Simulation summary

Formula	Space group	System	Method	Remark	Result
Sc3CS2	Immm	(011) surface, ending in Sc over C	r2SCAN meta-GGA	-	workfunction 3.11 eV
Cu2 Rb1 S3	No. 12	-	r2SCANh	-	ΔH_f -0.45 eV per atom
B8 F31 Fe1 Ga8	No. 1	(10-1) slab	r2SCAN meta-GGA	perhaps lowered by a distortion	E_surf 0.17 J/m^2
C2 Hf3 Sn2	No. 166	(0001) slab	r2SCAN meta-GGA	-	workfunction 5.12 eV
ZrGe2F8	C2/m	holes	HSE06 + spin-orbit coupling	-	Seebeck coefficient at room temperature and a carrier concentration of 1e+18 cm⁻³ 700 μV K⁻¹; Seebeck coefficient at room temperature and a carrier concentration of 1e+19 cm⁻³ 502 μV K⁻¹; Seebeck coefficient at room temperature and a carrier concentration of 1e+20 cm⁻³ 307 μV K⁻¹; Seebeck coefficient at room temperature and a carrier concentration of 1e+21 cm⁻³ 130 μV K⁻¹
L21 NbCo2Al	-	+1.6% biaxial strain in the (001) plane	BEEF-vdW	-	lowest optical-branch frequency at the BZ center (negative for an imaginary mode) 202.2 1/cm
Cu2CdB2O6	P21/c	-	HSE06 hybrid DFT	-	calculated bandgap energy 3.63 eV
Ag2GaAlO4	I-4	-	r2SCAN meta-GGA	-	energy above hull (E_hull) 90 meV per atom; E_coh 4.65 eV per atom; density 5.97 g/cm³
La2 Mg1 O6 Pd1	No. 148	-	r2SCAN meta-GGA	-	average La vibrational frequency ω_av 125 1/cm; average Mg vibrational frequency ω_av 354 1/cm; average Pd vibrational frequency ω_av 277 1/cm; average O vibrational frequency ω_av 399 1/cm
BaLa2ZnO5	I4/mcm	Ba on La's site	r2SCAN with HSE06 band edges	further charges may be stable	unpaired electron count at charge 0 1; unpaired electron count at charge -1 0.00
Ca2Rh3As4	Fmmm	-	r2SCAN meta-GGA	-	ρλ along the worst axis 45.8 ×10⁻¹⁶ Ω m²; spin polarization of the current 41 %
As1 Ga1 O1 Sr1	No. 186	-	r2SCAN meta-GGA	-	density 4.97 g/cm³; formation energy with respect to competing phases -87 meV per atom; E_coh 4.39 eV per atom
Na6TlSb4	C2/c	-	r2SCAN+rVV10	-	main component V_zz of the EFG tensor at Tl -18.4 ×10²¹ V/m²; quadrupole asymmetry parameter for thallium 0.50
Sc(NO3)3·5H2O	No. 2	-	HSE06 hybrid DFT	-	calculated bandgap energy 5.36 eV
O8 S1 V2	No. 62	-	r2SCAN+rVV10	-	mean Bader charge on vanadium atoms 2.32 e; mean Bader charge on sulfur atoms 4.01 e; mean Bader charge on oxygen atoms -1.08 e
Au1 Ce1 Rb1 Te3	No. 63	-	r2SCAN+rVV10	-	energy above hull (E_hull) 11 meV per atom; E_coh 3.88 eV per atom; density 6.65 g/cm³; DFT+SOC formation energy -1.127 eV per atom
F3 Y1	No. 176	point defect Hf_Y	r2SCAN with HSE06 band edges	-	0–0 transition energy for hole capture starting from charge state 0 8.42 eV; d_FC (hole capture, initial charge state 0) 1.93 eV; average phonon energy for hole capture in charge state 0 44 meV; lower bound on the Huang–Rhys factor S for hole capture in charge state 0 44.0; classical hole capture barrier from the configuration coordinate diagram (initial charge 0) 5.43 eV; peak emission energy E_em for hole capture at charge 0 (if radiative) 6.49 eV
α-Al2O3	No. 167	point defect Gd_Al, in the growth that favours it most	r2SCAN with HSE06 band edges	-	defect formation energy of the -1 charge state for E_F at the valence band edge 11.66 eV; defect formation energy of the -2 charge state for E_F at the valence band edge 19.96 eV
Zr2Al2O7 glass	-	point defect F_i, mean over sites	HSE06 hybrid DFT	this method failed its lab check; a learned potential made the glass	ε(0/−1) − E_v 1.01 eV; E_c − ε(0/−1) 4.26 eV
Pd1 S2 V1	No. 166	-	DFT (PBEsol)	-	mean atomic volume 15.2 Å³/atom
Al8 Cr1 Ir2	No. 71	-	r2SCAN meta-GGA	-	ΔH_f -0.56 eV per atom
AgCuHgSnS4	I-4	holes	r2SCAN + spin-orbit coupling	The undoped crystal's own electrons and holes change the coefficient by 10 μV/K or more up to 10¹⁹ per cm³ at 300 K, up to 10²⁰ at 600 K and up to 10²⁰ at 900 K, and the second set's often at heavier doping and lower temperature too. Those values, of which some even have their sign reversed, hang on the gap, and on giving electrons and holes the same relaxation time. r2SCAN usually makes a gap too narrow. HSE06 gives these bands a gap of 0.72 eV	Seebeck coefficient at room temperature and a carrier concentration of 1e+18 cm⁻³ -47 μV K⁻¹; Seebeck coefficient at room temperature and a carrier concentration of 1e+19 cm⁻³ 194 μV K⁻¹; Seebeck coefficient at room temperature and a carrier concentration of 1e+20 cm⁻³ 208 μV K⁻¹; Seebeck coefficient at room temperature and a carrier concentration of 1e+21 cm⁻³ 74 μV K⁻¹
Tutton salt Rb2Zn(SeO4)2·6H2O	-	-	r2SCAN meta-GGA	-	ΔH_f -1.18 eV per atom
Na1 O4 Rb1 Te1	No. 173	-	r2SCAN shifted to the HSE06 gap	-	absorption threshold for vertical transitions at α = 1 μm⁻¹ 5.15 eV; calculated absorption edge offset above E_g 0.50 eV; absorption threshold for vertical transitions at α = 10 μm⁻¹ 5.39 eV; direct absorption coefficient at 589 nm 0.00 per μm; theoretical maximum power conversion efficiency of a 0.5 μm thick solar cell from direct absorption 0.0 %